| Compound | Symmetry | Method | Remark | Total spin moment [μB/formula unit] |
|---|---|---|---|---|
| SrGa2NpBr8 | P2/m | r²SCAN+rVV10 | - | 0.00 |
| CaRhGeH | P4/nmm | r2SCAN | - | 0.00 |
| DyOs3B2 | P6/mmm | r2SCAN | 4f moments left out | 0.00 |
| Li6NiF8 | Fm-3m | r²SCAN+U | - | 0.00 |
| BaCo3Mn4O12 | Im-3 | r2SCAN | another spin order may be lower | 21.0 |
| LiO3 (lithium ozonide) | Imm2 | r2SCAN | - | 0.00 |
| lambda-cobalt dioxide | - | r2SCAN | - | 1.00 |
| YInN2 | Pna21 | HSE06 | - | 0.00 |
| CsBaPt2 | Pmmn | PBE | - | 0.00 |
| Mn3ReN4 | I222 | r2SCAN | the magnetic order is undecided | 0.00 |
| Mn3FeIr2 | Amm2 | r2SCAN | - | 0.00 |
| HoRh2B2C | I4/mmm | HSE06 | not the ground state | 4.02 |
| AuCuCoSn | Ama2 | PBEsol | another spin order may be lower | 0.98 |
| FeNiO2 | C2/m | PBE+U | - | 0.00 |
| HgReF6 | R-3 | HSE06 | other calculations of this phase find no net moment | 1.00 |
| Mg6BiSb3 | P3m1 | r²SCAN+rVV10 | - | 0.00 |
| Fe2Co3Ni3 | P-4m2 | revPBE | another spin order may be lower | 12.04 |
| Zr4AsTe5 | P3m1 | r²SCAN+rVV10 | the magnetic order is undecided | 0.00 |
| W4ReS9Te | Cm | r2SCAN | another spin order may be lower | 0.92 |
| NaRhF6 | R-3 | MS0 | other calculations of this phase find no net moment | 2.0 |
| MnZrO3 | R-3 | optB88-vdW | - | 0.00 |
| SrCeEuNbO6 | P-1 | r²SCAN+U | - | 8.0 |
| LaOsSbO6 | P312 | optPBE-vdW | another spin order may be lower | 2.00 |
| HfNi4Au | F-43m | r2SCAN | the magnetic order is undecided | 0.00 |
| Nb2CoIr3 | R-3m | AM05 | another spin order may be lower | 0.50 |
| SrGa5 | P6/mmm | r²SCAN+rVV10 | - | 0.00 |
| FeIr4Al5 | P4/mmm | r2SCAN | - | 0.00 |
| Fe3Au3O8 | R32 | PBE | another spin order may be lower | 8.02 |
| Ta2V2GaAl | Cmcm | r2SCAN | - | 0.00 |
| La9Co2Pb3 | P-3m1 | r2SCAN | - | 0.00 |
| NaCl-type cerium monosulfide | - | r²SCAN0 | in its own antiferromagnetic order | 0.00 |
| SbAsTe3 | R3m | rev-vdW-DF2 | - | 0.00 |